When BaPd2P4 [No. 139] is calculated with linear response in PBEsol, the λ_ep is 0.34.